Computed values

Ag2Ga2Te3S [C2, #5]
functional: r²SCAN+rVV10 and r²SCAN
remark: signs depend on the cell's orientation
piezoelectric strain coefficient (d14): -5.7 pC/N
piezoelectric strain coefficient (d16): -2.3 pC/N
piezoelectric strain coefficient (d21): -1.9 pC/N
piezoelectric strain coefficient (d22): -3.7 pC/N
piezoelectric strain coefficient (d23): 9.5 pC/N
piezoelectric strain coefficient (d25): 2.8 pC/N

YGeF7 [P21/c]
functional: r²SCAN
rms displacement at 298 K (F, a): 0.107 Å
rms displacement at 298 K (F, b): 0.111 Å
rms displacement at 298 K (F, c): 0.106 Å

ZrPdSn [F-43m], holes
functional: r²SCAN + spin-orbit coupling
remark: The undoped crystal's own electrons and holes change the coefficient by 10 μV/K or more up to 10¹⁹ per cm³ at 600 K and up to 10²⁰ at 900 K, and the second set's often at heavier doping and lower temperature too. Those values, of which some even have their sign reversed, hang on the gap, and on giving electrons and holes the same relaxation time. HSE06 gives these bands a gap of 0.63 eV
Seebeck coefficient at 300 K (doping 1e+18 per cm³): 570 μV/K
Seebeck coefficient at 300 K (doping 1e+19 per cm³): 373 μV/K
Seebeck coefficient at 300 K (doping 1e+20 per cm³): 188 μV/K
Seebeck coefficient at 300 K (doping 1e+21 per cm³): 62 μV/K

SnGe3PbC5 [R3m, #160]
functional: SG4
density of states within about 0.4 eV of the Fermi level: 0.224 states/eV per atom

ullmannite-type PdSbS
functional: r²SCAN
density: 7.10 g/cm³
energy above competing phases: -45 meV/atom
cohesive energy: 3.65 eV/atom
states at Fermi level: 0.35 per eV per atom

Nb0.75V2.25B4 [Immm, #71], random alloy
functional: r²SCAN
mixing energy: 42.3 meV/atom
interaction parameter: 0.527 eV per shared site
density: 6.00 g/cm³
volume above Vegard's law: 0.9 %

Y2AsSe [P4/mmm, #123]
functional: r²SCAN
remark: metallic, and in good metals electrons carry most of the heat
bulk over shear modulus: 1.54
longitudinal sound speed: 5.26 km/s
transverse sound speed: 3.11 km/s
mean sound speed: 3.44 km/s
Debye temperature: 354 K
minimum lattice thermal conductivity: 0.76 W/(m K)

Hf8Ni4As3P [Cm, #8], +0.75% biaxial strain in the (001) plane
functional: rev-vdW-DF2
density of states within about 0.4 eV of the Fermi level: 0.662 states/eV per atom